Computed values

At the PET-OMat-S (machine-learned potential) level, CoPtNi₂ (space group I4/mmm, no. 139) shows a volume of the unit cell (8 atoms) of 97.05 Å³ and a volume per atom of 12.13 Å³. According to r²SCAN+rVV10, ZrWSe₄ (space group P2/m, no. 10) has a cell volume V (Z = 1) of 135.5 Å³ and a volume per atom of 22.58 Å³. At the r²SCAN level, Ca(BH₄)₂ (calcium borohydride) (space group Cm, no. 8) shows a volume of the conventional unit cell of 218.0 Å³, a number of formula units Z of 2 and a volume per atom of 9.910 Å³. At the HSE level, Y2AlBN4 (space group I-4) shows a conventional cell volume of 177.4 Å³ and a number of atoms in the cell of 16. According to r²SCAN+rVV10, K₃Be₂F₇ (space group P2₁/c, no. 14) has a unit cell volume (48 atoms) of 745.9 Å³. According to r²SCAN, D019 Ti₃In has a unit-cell volume (Z = 2) of 143.9 Å³. At the r²SCAN level, K₄AgNp₃O₁₂ (space group Im3̄m, no. 229) shows a volume of the unit cell (40 atoms) of 630.4 Å³. At the r²SCAN+rVV10 level, CsSnVSe4 (space group P21) shows a unit cell volume (Z = 2) of 446.5 Å³.